Crystal, Theory, Remark, Valence-band offset (film minus the substrate) [eV], Conduction-band offset (film minus the substrate) [eV]
F-43m InAs(110) on P-4m2 CdZnTe2(112) [zincblende (110)], r2SCAN+rVV10 with HSE06 band edges, -, 0.0768, -1.16
film of cubic ZnSe(110) on tetragonal AgInS2(110), r2SCAN+rVV10, not checked against measurements, -0.04, 0.94
film of tetragonal CdZnTe2(100) [zincblende (110)] on cubic GaN(110), r2SCAN+rVV10 with HSE06 band edges, -, 1.30, -0.18
film of tetragonal SnO2(100) on mullite-type Bi2Al4O9(010), r2SCAN+rVV10 with HSE06 band edges, -, -1.21, -2.21